Calculated properties

cubic Ba1 Hg1 Si1 Sr1 [F4̄3m, No. 216] / BEEF-vdW / volume of the conventional unit cell 522.6 Å³ / number of formula units Z 4
orthorhombic Pt1 Ru1 W2 [Pmm2, No. 25] / r²SCAN / unit cell volume (4 atoms) 60.08 Å³
monoclinic O7 Sc1 Si2 Y1 [C2, No. 5] / PET-MAD-S 1.6 (machine-learned potential) / unit cell volume 267.7 Å³ / number of atoms in the cell 22
monoclinic Ge7 Pb3 Si4 [Cm, No. 8] / PET-OMat-S (machine-learned potential) / cell volume 733.5 Å³ / number of formula units Z 2
Ba3SrSi4N8 [Cm] / GGA-PBEsol / volume of the conventional unit cell 473.8 Å³ / number of formula units Z 2
cubic Au2 Sc1 Zn1 [Fm3̄m, No. 225] / r²SCAN / unit cell volume (Z = 4) 277.9 Å³
rhombohedral Ge3 Te4 [R3̄m, No. 166] / optB88-vdW / unit cell volume (hexagonal axes, 21 atoms) 593.9 Å³ / volume per atom 28.28 Å³
monoclinic Pt1 Si4 Ti2 W1 [Pm, No. 6] / PET-OMat-S (machine-learned potential) / conventional cell volume 120.1 Å³ / number of formula units Z 1 / volume per atom 15.01 Å³
orthorhombic Mn1 Rb2 S4 Ti1 [Fddd, No. 70] / r²SCAN+rVV10 / unit cell volume (Z = 8) 1809 Å³
Ba2SnTe3 [Pnma] / r²SCAN+rVV10 / unit cell volume 1067 Å³ / number of atoms in the cell 24 / volume per atom 44.47 Å³
Zn8GeSi7Sb16 [I-4] / HSEsol / cell volume 1722 Å³ / number of atoms in the cell 64
NiBBi [C2/m] / r²SCAN+rVV10 / volume of the conventional unit cell (24 atoms) 402.7 Å³